DFT results

orthorhombic SrCaSn (Pnma, #62) / r²SCAN+rVV10 / conventional cell volume (Z = 4): 413.9 Å³
HfZrN2 (P4/mmm) / PBEsol / conventional cell volume (4 atoms): 46.40 Å³ / volume per atom: 11.60 Å³
monoclinic Y3Ga5O4 (C2, #5) / HSE06 / conventional cell volume (24 atoms): 429.6 Å³
triclinic InTiIrO5 (P-1, #2) / r²SCAN+U / conventional cell volume: 184.2 Å³ / number of formula units Z: 2
CSi5 (P3m1) / LDA / conventional cell volume: 98.04 Å³ / number of formula units Z: 1
monoclinic In3Al3P5Bi (Cm, #8) / PET-OMat-S (machine-learned potential) / conventional cell volume (Z = 2): 607.9 Å³
MoFe2Ge3 (Pmc21) / r²SCAN / conventional cell volume (12 atoms): 174.8 Å³ / volume per atom: 14.57 Å³
monoclinic GaAl3N4 (Cm, #8) / r²SCAN / conventional cell volume: 170.4 Å³ / number of formula units Z: 2
orthorhombic MgCuP (Pnma, #62) / r²SCAN / conventional cell volume: 176.0 Å³ / number of formula units Z: 4
hexagonal NbPbS2 (P63/mmc, #194) / r²SCAN / conventional cell volume: 175.9 Å³ / number of atoms in the cell: 8
double perovskite Ba2ScNbO6 (Fm-3m) / r²SCAN / conventional cell volume (40 atoms): 559.2 Å³
Sc3C (R-3m) / r²SCAN / conventional cell volume (hexagonal axes, 12 atoms): 238.7 Å³
rhombohedral BiInO3 (R32, #155) / SevenNet-0 (machine-learned potential) / conventional cell volume (hexagonal axes, 30 atoms): 453.0 Å³
tetragonal Ti3RuAl2 (P4/mmm, #123) / HSE06 / conventional cell volume (Z = 1): 93.93 Å³
GaAsSSe3 (P1) / r²SCAN / conventional cell volume (Z = 1): 161.9 Å³ / volume per atom: 26.98 Å³
rhombohedral CuVO3 (R32, #155) / PBE / conventional cell volume (hexagonal axes): 2307 Å³ / number of formula units Z: 9 / volume per atom: 51.26 Å³
zinc-blende BP (F-43m) / r²SCAN / conventional cell volume: 93.09 Å³ / number of atoms in the cell: 8 / volume per atom: 11.64 Å³
tetragonal Rb2AuAl5Sb6 (P-4m2, #115) / r²SCAN / conventional cell volume (Z = 1): 448.7 Å³
rock-salt GaTe (Fm-3m) / r²SCAN / conventional cell volume (8 atoms): 201.1 Å³
tetragonal TiNb2Cu (P4mm, #99) / PBEsol / conventional cell volume (4 atoms): 63.05 Å³
orthorhombic Rb2P2S6 (Immm, #71) / r²SCAN+rVV10 / conventional cell volume: 533.0 Å³ / number of formula units Z: 2
spinel NiCo2S4 / PBE / conventional cell volume: 815.4 Å³ / number of atoms in the cell: 56
tetragonal Cs2CdF4 (I4/mmm, #139) / PET-OMat-S+D3(BJ) (machine-learned potential) / conventional cell volume: 303.8 Å³ / number of atoms in the cell: 14
Sr2GeP4 (I-42d) / r²SCAN / conventional cell volume: 695.0 Å³ / number of formula units Z: 4 / volume per atom: 24.82 Å³
LaRhSe (P213) / r²SCAN+rVV10 / conventional cell volume (12 atoms): 276.5 Å³
ZrTi3S6O2 (Amm2) / MACE-MPA-0+D3(BJ) (machine-learned potential) / conventional cell volume: 415.2 Å³ / number of formula units Z: 2 / volume per atom: 17.30 Å³
orthorhombic Mn2SnTe4 (Cmmm, #65) / r²SCAN (remark: not the ground state) / conventional cell volume: 397.6 Å³ / number of atoms in the cell: 14
beta-LaSc3(BO3)4 (R32) / r²SCAN / conventional cell volume (hexagonal axes): 667.8 Å³ / number of formula units Z: 3 / volume per atom: 11.13 Å³
diamond-cubic Ge (Fd-3m) / optB86b-vdW / conventional cell volume: 191.6 Å³ / number of atoms in the cell: 8
tetragonal Ca4Bi2O (I4/mmm, #139) / PBEsol / conventional cell volume (Z = 2): 361.2 Å³
Na2ZnSiS4 (I-4) / r²SCAN / conventional cell volume: 352.3 Å³ / number of formula units Z: 2 / volume per atom: 22.02 Å³
orthorhombic BaSr2PbO5 (Immm, #71) / r²SCAN / conventional cell volume: 307.6 Å³ / number of atoms in the cell: 18